{"formula": "IrCu", "sg": "Fd-3m", "case": "(111) surface, slab: large", "xc": "DFT-r2SCAN", "adsorption energy of H2O by r2SCAN [eV]": -0.71, "adsorption energy of NH3 by r2SCAN [eV]": -1.43, "adsorption energy of H2O less that of NH3 by r2SCAN [eV]": 0.72}